First-principles data

Mg2ZnN2 [C2/m]; r2SCAN+D3(BJ); cell volume (20 atoms): 260.6 Å³; volume per atom: 13.03 Å³